First-principles data

Al2CaSb4Sr2 [C2/m, No. 12] | r2SCAN+rVV10 | convex hull distance ΔE_hull 36 meV atom⁻¹ | cohesive energy 3.59 eV/atom | DOS(E_F) 0.02 per eV per atom | band-structure Sommerfeld coefficient γ_band 0.54 mJ/(mol K²) | calculated density 4.63 g/cm3 | ΔE_f with SOC -0.841 eV/atom
Ba3Pt2Zn3 [Cmcm, No. 63] | r2SCAN | convex hull distance ΔE_hull 20 meV atom⁻¹ | cohesive energy 3.33 eV/atom | DOS(E_F) 0.57 per eV per atom | band-structure Sommerfeld coefficient γ_band 10.80 mJ/(mol K²) | calculated density 7.33 g/cm3 | ΔE_f with SOC -0.575 eV/atom
La3Rh2Ge3 [Cmcm] | r2SCAN | convex hull distance ΔE_hull 61 meV atom⁻¹ | cohesive energy 5.21 eV/atom | DOS(E_F) 0.61 per eV per atom | band-structure Sommerfeld coefficient γ_band 11.44 mJ/(mol K²) | calculated density 7.58 g/cm3
CuGa2PtSr [P4/nmm, No. 129] | r2SCAN | convex hull distance ΔE_hull 17 meV atom⁻¹ | cohesive energy 4.06 eV/atom | DOS(E_F) 0.43 per eV per atom | band-structure Sommerfeld coefficient γ_band 5.05 mJ/(mol K²) | calculated density 8.34 g/cm3 | ΔE_f with SOC -0.640 eV/atom
GaSc3Zn2 [P4/mmm, No. 123] | r2SCAN | convex hull distance ΔE_hull 13 meV atom⁻¹ | cohesive energy 3.47 eV/atom | DOS(E_F) 0.73 per eV per atom | band-structure Sommerfeld coefficient γ_band 10.32 mJ/(mol K²) | calculated density 5.02 g/cm3
In2SrZn [Cmcm, No. 63] | r2SCAN | convex hull distance ΔE_hull 91 meV atom⁻¹ | cohesive energy 2.42 eV/atom | DOS(E_F) 0.32 per eV per atom | band-structure Sommerfeld coefficient γ_band 3.00 mJ/(mol K²) | calculated density 6.11 g/cm3
CrAl3 [Pmmn] | r2SCAN | convex hull distance ΔE_hull 22 meV atom⁻¹ | cohesive energy 3.74 eV/atom | DOS(E_F) 0.25 per eV per atom | band-structure Sommerfeld coefficient γ_band 2.40 mJ/(mol K²) | calculated density 3.75 g/cm3
Na2Ni3O6 [P-1, No. 2] | r2SCAN+U | convex hull distance ΔE_hull 21 meV atom⁻¹ | DOS(E_F) 0.27 per eV per atom | band-structure Sommerfeld coefficient γ_band 6.9 mJ/(mol K²) | calculated density 4.61 g/cm3
AlPdTi6 [C2/m, No. 12] | r2SCAN | convex hull distance ΔE_hull 83 meV atom⁻¹ | cohesive energy 4.71 eV/atom | DOS(E_F) 0.86 per eV per atom | band-structure Sommerfeld coefficient γ_band 16.32 mJ/(mol K²) | calculated density 5.29 g/cm3
Ni9Zn2Al [P4/mmm] | r2SCAN | convex hull distance ΔE_hull 16 meV atom⁻¹ | cohesive energy 4.24 eV/atom | DOS(E_F) 0.64 per eV per atom | band-structure Sommerfeld coefficient γ_band 18.2 mJ/(mol K²) | calculated density 8.63 g/cm3
NbPd8Ta2 [C2/m, No. 12] | r2SCAN | convex hull distance ΔE_hull 74 meV atom⁻¹ | cohesive energy 5.41 eV/atom | DOS(E_F) 0.58 per eV per atom | band-structure Sommerfeld coefficient γ_band 15.1 mJ/(mol K²) | calculated density 12.68 g/cm3 | ΔE_f with SOC -0.395 eV/atom
Mg3Au4Ga7 [C2/m] | r2SCAN | convex hull distance ΔE_hull 87 meV atom⁻¹ | cohesive energy 3.01 eV/atom | DOS(E_F) 0.29 per eV per atom | band-structure Sommerfeld coefficient γ_band 9.4 mJ/(mol K²) | calculated density 8.81 g/cm3 | ΔE_f with SOC -0.265 eV/atom